r2SCAN+U predicts that CdMnAlF7 [P21/m] has an E_form of -3.15 eV per atom.
r2SCAN+rVV10 gives Cs4BiSbCl12 [I41/amd] a me* of 8.70 m_e.
vdW-DF-cx gives CaN2Cl2 [C2/m, monoclinic] a lowest zone-center optical phonon frequency (negative if imaginary) of 25.28 cm^-1.
r2SCAN+rVV10 with HSE06 band edges predicts that a vertical Mo0.25W0.75S2/WSeS heterostructure of monolayers has a ΔEc (Mo0.25W0.75S2 relative to WSeS) of 0.096 eV.
DFT-r2SCAN gives Ba2Au4Zn3In [P-4m2, tetragonal] a mean atomic volume of 23.6 Å³ per atom.
DFT-r2SCAN gives Ag4Sb3S8 [R-3m, rhombohedral] a Sb-site Vzz of 4.58 ×10²¹ V/m², an EFG asymmetry parameter η at the Sb site of 0.06, an absolute value of the nuclear quadrupole coupling constant of antimony of 60.1 MHz and a max. NQR freq. (Sb) of 18.0 MHz.
r2SCAN+U predicts that SrMn3(P2O7)2 [P21/c, monoclinic] has a bulk modulus B of 89 GPa.
r2SCAN + SOC gives Zn2GeSiAs4 [I-42m, tetragonal] (remark: The undoped crystal's own electrons and holes change the coefficient by 10 μV/K or more up to 10¹⁹ per cm³ at 300 K, up to 10²⁰ at 600 K and up to 10²⁰ at 900 K, and the second set's often at heavier doping and lower temperature too. Those values, of which some even have their sign reversed, hang on the overlap, and on giving electrons and holes the same relaxation time. r2SCAN can close a real gap. HSE06 gives these bands a gap of 0.35 eV) a thermoelectric power of the undoped crystal at room temperature of -46 μV/K, a thermoelectric power of the undoped crystal at 600 K of -38 μV/K and a thermoelectric power of the undoped crystal at 900 K of -32 μV/K.